Calculated properties

double perovskite IrNiSr2O6 (P2_1/c, No. 14)
functional: r²SCAN+U
sizes of spin moments (with spin-orbit coupling, Ni): 1.70 μB
sizes of spin moments (with spin-orbit coupling, Ir): 1.07 μB
sizes of spin moments (with spin-orbit coupling, O): 0.18 μB

WUO5 (P222_1, No. 17)
functional: r²SCAN+U
sizes of spin moments (with spin-orbit coupling, U): 0.86 μB
sizes of spin moments (with spin-orbit coupling, W): 0.31 μB
net spin moment (with spin-orbit coupling): 0.49 μB per formula unit

Cs2BaU2Se7 (I4/mmm)
functional: r²SCAN+rVV10
sizes of spin moments (with spin-orbit coupling, U): 1.17 μB

Am2RaK2O7 (I4/mmm, No. 139)
functional: DFT-r2SCAN
sizes of spin moments (with spin-orbit coupling, Am): 3.57 μB

Mg2InUS6 (R3)
functional: DFT-r2SCAN
sizes of spin moments (with spin-orbit coupling, U): 1.11 μB
net spin moment (with spin-orbit coupling): 0.94 μB per formula unit

Co4YSb2 (P4_2/mnm, No. 136)
functional: DFT-r2SCAN
sizes of spin moments (with spin-orbit coupling, Co): 1.68 μB
net spin moment (with spin-orbit coupling): 6.22 μB per formula unit

AuMoV (C2/m, No. 12)
functional: DFT-r2SCAN
sizes of spin moments (with spin-orbit coupling, V): 1.47 μB
sizes of spin moments (with spin-orbit coupling, Mo): 0.18 μB

Yb(CH3ON)2(HCO2)3 (C2, No. 5)
functional: DFT-r2SCAN
sizes of spin moments (with spin-orbit coupling, Yb): 0.86 μB
net spin moment (with spin-orbit coupling): 0.91 μB per formula unit